Simulation summary

rVV10 gives the chromium iridium telluride CrIrTe in Cmcm, #63 (+2.4% shear strain between [010] and [001]) a D(E) averaged from about 0.2 eV below to about 0.2 eV above E_F of 0.432 states/eV per atom, a strain-induced change in total energy of 1.069 meV atom⁻¹ and a shear stress σ_s of 0.684 GPa.
PBEsol predicts that intermetallic TaCoAg in Cmcm, #63 (-0.8% uniaxial strain along [010]) has a D(E) averaged from about 0.2 eV below to about 0.2 eV above E_F of 0.658 states/eV per atom, a strain-induced change in total energy of 0.592 meV atom⁻¹ and a uniaxial stress σ (positive in tension) of -1.408 GPa.
PBEsol predicts that intermetallic Sc₄AgNi₂Li in R3̄m, #166 has a D(E) averaged from about 0.2 eV below to about 0.2 eV above E_F of 0.721 states/eV per atom, a Hill shear modulus of 33.07 GPa, an isotropic Young's modulus in the Voigt–Reuss–Hill (VRH) scheme of 88.18 GPa, a c11 of 133.0 GPa, a c12 of 67.72 GPa and a c13 of 65.88 GPa.
optB88-vdW predicts that the niobium indium gallium carbide Nb₄InGaC₂ in P6̄m2, #187 (-2.4% biaxial strain in the (0001) plane, other dimensions held) has a D(E) averaged from about 0.2 eV below to about 0.2 eV above E_F of 0.439 states/eV per atom.
SCAN+rVV10 predicts that intermetallic Ti₃In₂ in R3̄m, #166 has a D(E) averaged from about 0.2 eV below to about 0.2 eV above E_F of 0.658 states/eV per atom, an electron spin polarization in an energy window around E_F of -6.83 % and a largest local magnetic moment (spin contribution) of 0.985 μB.
r²SCAN predicts that Ag₃SF₂(010) in Immm, #71 (9.8 Å film) has a D(E) averaged from about 0.2 eV below to about 0.2 eV above E_F of 0.270 states/eV per atom.
r²SCAN predicts that the barium calcium lanthanum nitride Ba₃CaLa₂N₄ in Pm, #6 has a D(E) averaged from about 0.2 eV below to about 0.2 eV above E_F of 0.315 states/eV per atom.
LDA gives SrMg2La in Fm-3m a D(E) averaged from about 0.2 eV below to about 0.2 eV above E_F of 1.097 states/eV per atom and a mean magnitude of the group velocity on the Fermi surface of 2.972 10⁵ m/s.
HSE06 gives ScB₂C₂ in I4/mcm, #140 a D(E) averaged from about 0.2 eV below to about 0.2 eV above E_F of 0.168 states/eV per atom.
HSE12s gives intermetallic BaZnCdGa₂ in Imm2, #44 a D(E) averaged from about 0.2 eV below to about 0.2 eV above E_F of 0.375 states/eV per atom.
r2SCAN+rVV10 gives intermetallic MgIr₄ in I4/m, #87 a D(E) averaged from about 0.2 eV below to about 0.2 eV above E_F of 0.605 states/eV per atom.
HISS+SOC predicts that the calcium palladium germanide CaPdGe in P6₃/mmc, #194 has a D(E) averaged from about 0.2 eV below to about 0.2 eV above E_F of 0.378 states/eV per atom.
HSE06 gives Zr4Zn3Al in P4/mmm a D(E) averaged from about 0.2 eV below to about 0.2 eV above E_F of 0.490 states/eV per atom.
HSE06 predicts that the cobalt platinum arsenide CoPtAs in P4/nmm, #129 (remark: doubtful: the cells may be in different spin or electronic states, so their differences needn't come from the stated change) has a D(E) averaged from about 0.2 eV below to about 0.2 eV above E_F of 0.218 states/eV per atom.
r2SCAN+SOC predicts that the strontium copper antimonide SrCuSb in P6₃/mmc, #194 has a D(E) averaged from about 0.2 eV below to about 0.2 eV above E_F of 0.115 states/eV per atom.
vdW-DF-C09 gives the hafnium chromium nitride Hf₂CrN₃ in Immm, #71 a D(E) averaged from about 0.2 eV below to about 0.2 eV above E_F of 0.297 states/eV per atom, an electron spin polarization in an energy window around E_F of -23.73 % and a largest local magnetic moment (spin contribution) of 2.325 μB.
vdW-DF-cx predicts that MoO₂I₂ in C2/c, #15 (at 6 GPa) has a D(E) averaged from about 0.2 eV below to about 0.2 eV above E_F of 0.210 states/eV per atom.
PBEsol gives ordered InP₀.₂Sb₀.₈ in R3m, #160 (+3% biaxial strain in the (0001) plane, other dimensions held) a D(E) averaged from about 0.2 eV below to about 0.2 eV above E_F of 0.068 states/eV per atom, a strain-induced change in total energy of 18.55 meV atom⁻¹ and an average in-plane stress (tensile positive) of 2.820 GPa.
HSE06 predicts that intermetallic CoNi₄Ag₃ in Cmmm, #65 has a D(E) averaged from about 0.2 eV below to about 0.2 eV above E_F of 0.306 states/eV per atom, an electron spin polarization in an energy window around E_F of -4.20 % and a largest local magnetic moment (spin contribution) of 2.056 μB.
r2SCAN+SOC predicts that Zr3Ti3Sn2Pb in P-62m has a D(E) averaged from about 0.2 eV below to about 0.2 eV above E_F of 0.615 states/eV per atom.
LDA predicts that intermetallic Mg₃Pd₄Pb₂ in P3̄m1, #164 has a D(E) averaged from about 0.2 eV below to about 0.2 eV above E_F of 0.310 states/eV per atom.
PBEsol predicts that the cobalt palladium platinum sulfide CoPd₂PtS₆ in R3̄, #148 has a D(E) averaged from about 0.2 eV below to about 0.2 eV above E_F of 0.534 states/eV per atom.
TPSS predicts that L12 TiIr3 in Pm-3m (at 2 GPa) has a D(E) averaged from about 0.2 eV below to about 0.2 eV above E_F of 0.680 states/eV per atom and a mean magnitude of the group velocity on the Fermi surface of 4.768 10⁵ m/s.
r²SCAN predicts that Cr3Ge in Pm-3n (+0.5% uniaxial strain along [111]) has a D(E) averaged from about 0.2 eV below to about 0.2 eV above E_F of 0.719 states/eV per atom, a strain-induced change in total energy of 0.298 meV atom⁻¹ and a uniaxial stress σ (positive in tension) of 1.714 GPa.